crystal & symmetry & system & expt. & theory & remark & result \\
\hline
Fe2 Pd4 Pt1 & Immm & - & - & r²SCAN & - & sizes of spin moments (with spin-orbit coupling, Fe) 3.40 μB \\
Ge1 O6 Ti2 & C2/c & substitutional Al impurity at the Ge site, on 1 of 4 sublattice sites & - & r²SCAN & doubtful: it includes the strain energy of another functional's geometry & substitution energy -1.07 eV \\
Ni1 Si1 Ta1(10-11) & R-3m & slab thickness = 6.6 Å & - & HSE & - & density of states within about 0.2 eV of the Fermi level 0.570 states/eV per atom \\
melt-quenched amorphous La2O3 & - & interstitial Ti, average over sites, Fermi level at the valence band maximum, chemical potential of Ti set to ω-phase titanium & - & r²SCAN & the same calculation in HSE06 failed its lab check; a learned potential made the glass & formation energy (charge +4) -11.37 eV; formation energy (charge +3) -8.70 eV; formation energy (charge +2) -5.70 eV; formation energy (charge +1) -2.47 eV; formation energy (charge 0) 0.82 eV \\
InGeTe3 & P21/m & - & - & r2SCAN+rVV10 & - & nearest neighbours (In–Te) 2.75 Å; nearest neighbours (Ge–Te) 2.80 Å \\
Mg5 P4 Sr1(11-20) & P-3m1 & slab thickness = 4.2 Å & - & r²SCAN & - & computed band gap 1.78 eV \\
C14H12N2O3 & P-1 & - & - & r2SCAN+rVV10 & - & energy above hull 198 meV/atom; cohesive energy 5.18 eV/atom; density 1.56 g/cm³ \\
La5InAl4 & P4/mmm & - & - & r²SCAN & - & resistivity times mean free path along worst axis 55.5 ×10⁻¹⁶ Ω m² \\
Al1 Cu2 Mg1 S4 & I-42m & - & - & r²SCAN & - & quadrupole coupling size (Mg) 1.93 MHz; highest NQR line (Mg) 0.580 MHz; field gradient Vzz (Al) -0.49 ×10²¹ V/m²; field gradient's asymmetry (Al) 0.00; quadrupole coupling size (Al) 1.74 MHz; highest NQR line (Al) 0.522 MHz \\
zinc telluride(11-20) & P6422 & slab thickness = 11.4 Å & ZnTe (zincblende, F-43m): surface electron affinity = 3.53 eV (300 K) & r²SCAN & - & surface electron affinity 4.28 eV \\
Ba2 F2 Se1 & I4/mmm & - & - & HSE & - & computed least direct gap 3.84 eV; computed band gap with spin-orbit coupling 3.70 eV; computed least direct gap with spin-orbit coupling 3.70 eV \\
Ca2 Cu1 Ir1 & Amm2 & - & - & r²SCAN & - & width of hyperbolic range 0.00 eV; mean interband ε2 from 800 to 2500 nm 30 \\
BaMgS2 & Pmmn & holes & - & r2SCAN + spin-orbit coupling & - & Seebeck coefficient at 900 K (doping 1e+18 per cm³) 788 μV/K; Seebeck coefficient at 900 K (doping 1e+19 per cm³) 590 μV/K; Seebeck coefficient at 900 K (doping 1e+20 per cm³) 396 μV/K; Seebeck coefficient at 900 K (doping 1e+21 per cm³) 219 μV/K \\
Hf3 O8 Si1 & P-43m & - & - & r²SCAN & signs depend on the cell's orientation & ions' part of the Pockels coefficient (r41) 1.21 pm/V \\
F3 Li2 Na1 & I4/mmm & - & - & GGA-PBEsol & - & hole mass (harmonic mean over directions) 1.914 m_e; elastic constant C11 -818.0 GPa; elastic constant C12 989.4 GPa; elastic constant C13 15.79 GPa; elastic constant C33 93.30 GPa \\
ordered Ta0.8Nb0.2Ir & P4/mmm & - & - & r²SCAN & - & interband ε2 (0.5 eV) 35; interband ε2 (0.75 eV) 20; interband ε2 (1 eV) 9.3; interband ε2 (1.25 eV) 5.7; interband ε2 (1.5 eV) 5.0; interband ε2 (2 eV) 15 \\